Simulation summary

## Ba5La3Sb6 (space group P21)
r2SCAN+rVV10 results
modulus of rigidity (G): 22 GPa
Young's modulus: 55 GPa

## CaPd2Au4 (space group I4/mmm)
DFT (r2SCAN) results
modulus of rigidity (G): 34.5 GPa
Young's modulus: 94.8 GPa
lateral contraction ratio ν: 0.37
mass density: 13.3 g cm⁻³
bulk modulus (K): 125 GPa
elastic anisotropy (universal index): 0.96